PBEsol predicts that Cu2O5Y2 (#84) has a unit-cell volume (Z = 2) of 208.8 Å³. PET-OMat-S (machine-learned potential) gives BiI6InRb2 (#225) a unit-cell volume of 2063 Å³ and a number of atoms in the cell of 40. r2SCAN predicts that Li3SrSiO3N (P-1) has a conventional cell volume of 393.1 Å³, a number of formula units Z of 4 and a volume per atom of 10.92 Å³. PBEsol predicts that O12Si2Y5 (#12) has a cell volume V (Z = 2) of 455.8 Å³.